Calculated properties

ordered PbZr$_{0.2}$Ti$_{0.8}$O$_{3}$ in Cmm2, no. 35, missing zirconium atom | r2SCAN with HSE06 band edges (remark: further charges may be stable) | number of unpaired electrons (q = +3) 1 | number of unpaired electrons (q = 0) 2 | number of unpaired electrons (q = -4) 0.00
(103) Ag$_{2}$BaRbTe$_{4}$ surface in I4mm, no. 107 | DFT (r2SCAN) (remark: perhaps lowered by a distortion) | surface energy σ 0.3 J/m^2
CaCu5-type Cu$_{5}$La | DFT (r2SCAN) | nearest-neighbour Cu–Cu distance 2.52 Å | shortest La–Cu bond length 2.97 Å
In$_{3}$Ni$_{2}$ in P$\bar{3}$m1, no. 164 | DFT (r2SCAN) | shear modulus of elasticity 55 GPa | elastic modulus (E) 142 GPa
wurtzite zinc telluride, zinc-on-tellurium antisite defect, optimal growth conditions for forming the defect | r2SCAN+rVV10 with HSE06 band edges | defect formation energy ΔH$_{D}$,q (q = -4, E$_{F}$ = E$_{V}$) 10.94 eV
Hg$_{2}$RbCs$_{2}$F$_{7}$ in I4/mmm, no. 139 | DFT (r2SCAN) | energy above the convex hull 7 meV per atom | cohesive energy of the solid 3.08 eV atom⁻¹ | mass per unit volume 5.94 g/cm3 | SOC-corrected formation energy -2.301 eV atom⁻¹
CrRb$_{2}$O$_{3}$ in C2/c, no. 15 | DFT (r2SCAN) | formation energy per atom -2.0 eV atom⁻¹
C$_{3}$H$_{9}$Cl$_{3}$MnN$_{2}$O$_{2}$ in Pca2$_{1}$, no. 29 | hybrid DFT (HSE06) | computed energy gap 5.2 eV
Co$_{3}$Fe$_{2}$Ca$_{2}$C$_{4}$ in Fmmm, no. 69 | DFT (r2SCAN) | magnetic moment at the Fe site -0.30 Bohr magnetons
(110) GaIrTi$_{6}$ surface in Pm$\bar{3}$, no. 200 | DFT (LDA) | vacuum work function 3.5 eV
scheelite LuNbO4 in I41/a | HSE06+BSE (remark: doubtful) | E$_{b}$ (lowest direct exciton) 1.023 eV | excitation energy of the lowest-lying bright excitonic state 4.826 eV | index of refraction at 589 nm (excitons included) 2.166
TbLiSe$_{2}$ in R$\bar{3}$m, no. 166 | DFT (r2SCAN) (remark: 4f levels left out) | energy above the convex hull 0.0 meV per atom | mass per unit volume 5.76 g/cm3
MoNdO$_{4}$Br in P$\bar{1}$, no. 2 | DFT (r2SCAN) | energy spacing of the two uppermost valence bands 0.53 eV
Sn$_{2}$AgBr$_{5}$ in C2/c, no. 15 | DFT (r2SCAN) | conduction-band effective mass 0.70 mₑ
AsTeSe in C2/m, no. 12 | r2SCAN+rVV10 | bulk modulus B 26 GPa
Hf$_{5}$Mg$_{3}$N$_{8}$ in R$\bar{3}$m, no. 166 | DFT (r2SCAN) | atomic volume 11 Å³ per atom